Computed values

ordered PbI1.5Br0.5 (space group P-3m1), lattice parameters set to Ba2I3Br values
functional: HSE
mean distance to the closest neighbouring atom: 3.352 Å
mean Pb-site bond distance (CN = 11): 3.804 Å

IrZn2Ge, (0001)-cut slab, about 8 Å thick, orientation given in the ordered crystal's axes, with cadmium in place of the outermost zinc
functional: GGA-PBEsol
mean distance to the closest neighbouring atom: 2.553 Å
thickness excluding van der Waals radii: 7.115 Å
separation between a replacement atom and the closest atom in the rest of the thin film: 2.827 Å

HfCo2Sn (space group Pm-3m)
functional: GGA-PBEsol
remark: doubtful
mean distance to the closest neighbouring atom: 2.654 Å

Ba2CaTaO6 (space group C2/m), (001) plane strained biaxially by +1%, remaining dimensions unchanged
functional: r²SCAN
mean distance to the closest neighbouring atom: 2.181 Å
minimum first-shell coordination distance d_min of Ta: 1.995 Å
first-shell Ta bond distance (max.): 1.996 Å